| Formula | Space group | Theory | Result |
|---|---|---|---|
| C14H9NOS | P21 | r2SCAN+rVV10 | magnitude of e²qQ/h at the N site 4.07 MHz; highest nuclear quadrupole resonance frequency of nitrogen 3.14 MHz; principal EFG component Vzz at the S site 18.1 ×10²¹ V/m²; EFG asymmetry parameter η at the S site 0.98; magnitude of e²qQ/h at the S site 30.4 MHz; highest nuclear quadrupole resonance frequency of sulfur 17.5 MHz |
| Al4Ga4Mn4Y | I4/mmm | DFT-r2SCAN | magnitude of e²qQ/h at the Al site 10.9 MHz; highest nuclear quadrupole resonance frequency of aluminum 2.94 MHz |
| K2TiI6O18 | R-3 | DFT-r2SCAN | magnitude of e²qQ/h at the Ti site 1.65 MHz; highest nuclear quadrupole resonance frequency of titanium 0.355 MHz; principal EFG component Vzz at the I site -57.1 ×10²¹ V/m²; EFG asymmetry parameter η at the I site 0.37; magnitude of e²qQ/h at the I site 949 MHz; highest nuclear quadrupole resonance frequency of iodine 277 MHz |
| NiBa2Ge | R3m | r2SCAN+rVV10 | magnitude of e²qQ/h at the Ge site 6.59 MHz; highest nuclear quadrupole resonance frequency of germanium 1.10 MHz |
| NiLuGe | Pnma | DFT-r2SCAN | magnitude of e²qQ/h at the Ni site 11.3 MHz; highest nuclear quadrupole resonance frequency of nickel 6.13 MHz; principal EFG component Vzz at the Ge site 6.48 ×10²¹ V/m²; EFG asymmetry parameter η at the Ge site 0.31; magnitude of e²qQ/h at the Ge site 30.7 MHz; highest nuclear quadrupole resonance frequency of germanium 5.08 MHz |
| SnGaBaH | P3m1 | DFT-r2SCAN | magnitude of e²qQ/h at the H site 0.031 MHz; highest nuclear quadrupole resonance frequency of hydrogen 0.024 MHz |
| ordered CaIn0.5Al0.5F4 | P2/m | DFT-r2SCAN | magnitude of e²qQ/h at the In site 171 MHz; highest nuclear quadrupole resonance frequency of indium 27.6 MHz; principal EFG component Vzz at the Al site 1.20 ×10²¹ V/m²; EFG asymmetry parameter η at the Al site 0.20; magnitude of e²qQ/h at the Al site 4.24 MHz; highest nuclear quadrupole resonance frequency of aluminum 1.26 MHz |
| GaNi4La2Si | P-3m1 | DFT-r2SCAN | magnitude of e²qQ/h at the Ga site 40.2 MHz; highest nuclear quadrupole resonance frequency of gallium 20.1 MHz; principal EFG component Vzz at the Si site 3.12 ×10²¹ V/m²; EFG asymmetry parameter η at the Si site 0.00 |
| LaLi2SbSe4 | Imma | r2SCAN+rVV10 | magnitude of e²qQ/h at the Sb site 16.3 MHz; highest nuclear quadrupole resonance frequency of antimony 4.76 MHz |
| C14H12Cl2N2 | P21/c | r2SCAN+rVV10 | magnitude of e²qQ/h at the Cl site 70.3 MHz; highest nuclear quadrupole resonance frequency of chlorine 35.3 MHz |
| GaAu11La | C2/m | DFT-r2SCAN | magnitude of e²qQ/h at the Ga site 38.4 MHz; highest nuclear quadrupole resonance frequency of gallium 19.2 MHz |
| GeNbP3O12 | R3c | DFT-r2SCAN | magnitude of e²qQ/h at the Nb site 35.8 MHz; highest nuclear quadrupole resonance frequency of niobium 5.96 MHz; principal EFG component Vzz at the P site -1.78 ×10²¹ V/m²; EFG asymmetry parameter η at the P site 0.33 |